{"formula": "anti-K2NiF4-type K4OBr2", "case": "+3% uniaxial strain along [110], other dimensions held", "xc": "HSE06@PBE", "theoretical band gap [eV]": 2.48}
{"formula": "CuCrTeO6", "sg": "P4_2nm, no. 102", "xc": "r2SCAN meta-GGA", "⟨ωph⟩ [cm-1]": 386, "first-moment Debye temperature [K]": 741, "largest gap in the vibrational density of states (VDOS) [cm-1]": 31, "energy of zero-point lattice vibrations [meV per atom]": 71.9, "specific heat cv at 298 K [J g⁻¹ K⁻¹]": 0.490}